At the r2SCAN level, LiNbO3-type nickel titanate shows a unit cell volume (hexagonal axes, 30 atoms) of 300.2 Å³ and a volume per atom of 10.01 Å³.
According to PW91, VW (Pm-3m) has a unit cell volume (Z = 1) of 29.46 Å³.
According to PBEsol, ZrAl3 (R-3m) has a unit cell volume (hexagonal axes, 12 atoms) of 202.8 Å³ and a volume per atom of 16.90 Å³.
At the PBEsol level, HfTi2RuO8 (Pm) (remark: doubtful) shows a unit cell volume of 130.9 Å³, a number of atoms in the cell of 12 and a volume per atom of 10.91 Å³.
According to rVV10, PbZnSe2 (P3m1, No. 156) has a unit cell volume of 122.7 Å³, a number of atoms in the cell of 4 and a volume per atom of 30.68 Å³.
At the PBE+D3(BJ) level, WSnS4 (P-3m1, No. 164) shows a unit cell volume of 235.0 Å³ and a number of formula units Z of 2.
According to r2SCAN, TaNi2 (Immm, No. 71) has a unit cell volume (Z = 2) of 77.58 Å³.
According to revTPSS, mercuric sulfate (Pmn2_1, No. 31) has a unit cell volume of 156.8 Å³ and a number of atoms in the cell of 12.
According to HSEsol, Zr6Ta3IrRh2 (Cmmm, No. 65) has a unit cell volume of 442.9 Å³ and a number of formula units Z of 2.
According to SevenNet-0+D3(BJ) (machine-learned potential), AuNO2F6 (P2/m) has a unit cell volume (Z = 1) of 146.2 Å³ and a volume per atom of 14.62 Å³.
At the PBEsol level, TaW2Ge2Si4 (Cm) shows a unit cell volume (Z = 2) of 256.2 Å³.
At the r2SCAN+rVV10 level, NaUI4 (C2/m, No. 12) shows a unit cell volume (Z = 2) of 496.6 Å³.
At the r2SCAN level, AgCu8 (I4/mmm, No. 139) shows a unit cell volume (18 atoms) of 217.9 Å³ and a volume per atom of 12.11 Å³.
At the MACE-MPA-0 (machine-learned potential) level, BaAs (P63/mmc) shows a unit cell volume (Z = 2) of 144.5 Å³.
At the r2SCAN+U level, Ti2VO4 (P4_322, No. 95) shows a unit cell volume (Z = 4) of 317.0 Å³.
According to r2SCAN+rVV10, silver antimony telluride (R-3m, No. 166) has a unit cell volume (hexagonal axes) of 334.7 Å³ and a number of atoms in the cell of 12.